Calculated properties

Calculations on PtCuAu6 (Fm-3m) with r2SCAN yield a unit cell volume (32 atoms) of 530.2 Å³.